First-principles data

At the G₀W₀@r²SCAN level, the Sc-Ag compound Sc2Ag3 (No. 139) shows a hot-electron lifetime at 2 eV (G0W0) of 3.05 fs, a G0W0 electron inelastic mean free path at 2 eV of 0.6 nm, a G0W0 electron inelastic mean free path at 5 eV of 0.4 nm, a hot-hole lifetime at 2 eV (G0W0) of 3.7 fs and a G0W0 hole inelastic mean free path at 2 eV of 2.5 nm. At the G₀W₀@r²SCAN level, Ti8C4N3 (C2/m) shows a hot-electron lifetime at 2 eV (G0W0) of 6.4 fs, a G0W0 electron inelastic mean free path at 2 eV of 1.6 nm, a G0W0 electron inelastic mean free path at 5 eV of 0.4 nm, a hot-hole lifetime at 2 eV (G0W0) of 10.3 fs and a G0W0 hole inelastic mean free path at 2 eV of 4.4 nm. At the G₀W₀@r²SCAN level, scandium monotelluride (No. 225) shows a hot-electron lifetime at 2 eV (G0W0) of 1.27 fs, a G0W0 electron inelastic mean free path at 2 eV of 0.6 nm and a G0W0 electron inelastic mean free path at 5 eV of 0.7 nm. At the G₀W₀@r²SCAN level, the Cu-Al compound Cu2Al3 (No. 164) shows a hot-electron lifetime at 2 eV (G0W0) of 11.7 fs, a G0W0 electron inelastic mean free path at 2 eV of 14.0 nm, a G0W0 electron inelastic mean free path at 5 eV of 3.4 nm, a hot-hole lifetime at 2 eV (G0W0) of 16.8 fs and a G0W0 hole inelastic mean free path at 2 eV of 15.3 nm. At the G₀W₀@r²SCAN level, Ti2ON (No. 166) shows a hot-electron lifetime at 2 eV (G0W0) of 2.8 fs, a G0W0 electron inelastic mean free path at 2 eV of 0.6 nm, a G0W0 electron inelastic mean free path at 5 eV of 0.2 nm, a hot-hole lifetime at 2 eV (G0W0) of 3.0 fs and a G0W0 hole inelastic mean free path at 2 eV of 1.8 nm. At the G₀W₀@r²SCAN level, Ti3V (Cmcm) shows a hot-electron lifetime at 2 eV (G0W0) of 4.5 fs, a G0W0 electron inelastic mean free path at 2 eV of 0.8 nm, a G0W0 electron inelastic mean free path at 5 eV of 0.4 nm, a hot-hole lifetime at 2 eV (G0W0) of 2.2 fs and a G0W0 hole inelastic mean free path at 2 eV of 0.6 nm. At the G₀W₀@r²SCAN level, the Ag-Zn compound AgZn3 (No. 221) shows a hot-electron lifetime at 2 eV (G0W0) of 12.8 fs, a G0W0 electron inelastic mean free path at 2 eV of 20.5 nm, a G0W0 electron inelastic mean free path at 5 eV of 4.8 nm, a hot-hole lifetime at 2 eV (G0W0) of 13.3 fs and a G0W0 hole inelastic mean free path at 2 eV of 16.9 nm. According to G₀W₀@r²SCAN, A15 Ti3Ir (Pm-3n) has a hot-electron lifetime at 2 eV (G0W0) of 4.6 fs, a G0W0 electron inelastic mean free path at 2 eV of 1.1 nm, a G0W0 electron inelastic mean free path at 5 eV of 0.4 nm, a hot-hole lifetime at 2 eV (G0W0) of 3.2 fs and a G0W0 hole inelastic mean free path at 2 eV of 1.1 nm. At the G₀W₀@r²SCAN level, In4S5 (I4/m) (start: r²SCAN) shows a hot-electron lifetime at 2 eV (G0W0) of 4.2 fs, a G0W0 electron inelastic mean free path at 2 eV of 2.2 nm, a hot-hole lifetime at 2 eV (G0W0) of 20.2 fs, a G0W0 hole inelastic mean free path at 2 eV of 3.0 nm and a G0W0 electron inelastic mean free path at 5 eV of 1.3 nm. According to G₀W₀@r²SCAN, the thulium lead germanide Tm5Pb3Ge (No. 12) (start: r²SCAN) has a hot-electron lifetime at 2 eV (G0W0) of 6.5 fs, a G0W0 electron inelastic mean free path at 2 eV of 1.6 nm, a hot-hole lifetime at 2 eV (G0W0) of 3.7 fs, a G0W0 hole inelastic mean free path at 2 eV of 0.9 nm and a G0W0 electron inelastic mean free path at 5 eV of 0.3 nm. According to G₀W₀@r²SCAN, the niobium carbide Nb3C (No. 59) has a hot-electron lifetime at 2 eV (G0W0) of 8.3 fs, a G0W0 electron inelastic mean free path at 2 eV of 3.8 nm, a G0W0 electron inelastic mean free path at 5 eV of 0.6 nm, a hot-hole lifetime at 2 eV (G0W0) of 5.2 fs and a G0W0 hole inelastic mean free path at 2 eV of 1.2 nm.